Calculated properties

LaAuSe2 (space group Pnnm) / PBEsol / unit cell volume (Z = 2): 218.0 Å³
CsNb8O14 (space group C2/m) / r²SCAN / unit cell volume: 1736 Å³ / number of formula units Z: 6